Calculated properties

LiZr2N3 (Immm) was studied in r2SCAN, where its electron mass (along a) equals 0.23 m_e, its electron mass (along c) equals 0.39 m_e and its electron mass (along b) equals 1.2 m_e.

HfFeRhIn (P4_2/mmc) was studied in MACE-MPA-0 (machine-learned potential), where its energy relative to the F-43m order equals 15.60 meV/atom.